1. Sc3Si5 contact to Si(111), with Te segregated at the interface: r2SCAN interfacial energy γ 0.78 J m⁻²
2. BaCu(SeO3)2 (C2/c): r2SCAN hull distance 0.0 meV atom⁻¹, cohesive energy 4.25 eV/atom, density ρ 4.54 g cm⁻³
3. orthorhombic MnFe2 (Fmmm, orthorhombic): r2SCAN calculated energy gap 0.0 eV
4. non-crystalline O-Te (33.3 at.% Te, balance O), S atom occupying an O site (SO), averaged over sites: HSE06 (remark: this method missed its lab check; a learned potential made the glass; only 1 of 6 sites gave a value) E_vert(+2→+1) referenced to the valence band maximum 3.18 eV, +2 → +1 charge transition level below the conduction band bottom, atoms fixed in the relaxed structure of charge state +2 0.73 eV
5. hexagonal Ba2EuI6 (P-62m, hexagonal): r2SCAN+rVV10 hull distance 0.0 meV atom⁻¹, cohesive energy 3.75 eV/atom, density ρ 5.58 g cm⁻³, formation energy per atom including spin-orbit coupling -1.996 eV/atom
6. orthorhombic Mg3Au2Cu (Cmmm, orthorhombic): r2SCAN frequency of the lowest Γ-point optical mode (negative values denote imaginary frequencies) 34.79 1/cm
7. ZrTaAs (Pnma): r2SCAN N(E_F) including spin-orbit coupling 0.42 per eV per atom
8. tetragonal Na2HgO2 (I4/mmm, tetragonal), O monovacancy (VO), in the growth limit that most favours this defect: r2SCAN with HSE06 band edges (remark: further charges may be stable) E_form at the VBM (q = +1) -0.79 eV, E_form at the VBM (q = 0) 0.34 eV